Computed values

Formula & Space group & Theory & Remark & Result \\
\hline
CsCaSbSe₄ & P2₁ & r2SCAN meta-GGA & - & unit cell volume 484.8 Å³; number of formula units Z 2 \\
PtNi₃Ge₂Si₂ & Pm & SevenNet-l3i5 (machine-learned potential) & - & unit cell volume 109.9 Å³; number of atoms in the cell 8 \\
Cd2SSe & Pmm2 & r2SCAN meta-GGA & - & volume of the conventional unit cell 324.8 Å³; number of atoms in the cell 12 \\
yttrium niobate (YNbO₄) & P2/c & r2SCAN meta-GGA & - & cell volume (12 atoms) 146.6 Å³; volume per atom 12.22 Å³ \\
Zr₄MoAl₃ & I4/mmm & r2SCAN meta-GGA & - & unit-cell volume (16 atoms) 306.0 Å³ \\
Sm₂BiO₂ & I4/mmm & DFT (PBEsol) & - & volume of the conventional unit cell 210.3 Å³; number of atoms in the cell 10 \\
Co₃CuAl₂ & P3m1 & r2SCAN meta-GGA & doubtful & cell volume 72.61 Å³; number of atoms in the cell 6 \\
CsAg5Te3 & P42/mnm & MS2 & - & conventional cell volume 959.4 Å³; number of atoms in the cell 36 \\
Cs2PdCl4 & Cmce & r²SCAN+rVV10 & - & cell volume (Z = 4) 879.2 Å³ \\
AcMnTeO₆ & P312 & BEEF-vdW & doubtful & cell volume V 129.5 Å³; number of formula units Z 1 \\
InSbS₄ & P2/m & HSE06+D3(BJ) & - & unit cell volume 130.2 Å³; number of atoms in the cell 6; volume per atom 21.69 Å³ \\
BaSrSc₄O₈ & P3̄1m & SCAN+rVV10 & - & cell volume 231.1 Å³; number of formula units Z 1 \\
SrIrSn & P4/nmm & BEEF-vdW & - & unit cell volume (6 atoms) 158.3 Å³ \\
Mg₂CdY₃Au₂Ag & Amm2 & rMS-RPBEl & - & conventional cell volume 414.4 Å³; number of atoms in the cell 18 \\
Li2Pd2O3 & P-1 & r2SCAN meta-GGA & - & unit-cell volume 161.7 Å³; number of formula units Z 2; volume per atom 11.55 Å³ \\
V2O3 & C2/c & r2SCAN meta-GGA & - & cell volume V (20 atoms) 198.4 Å³ \\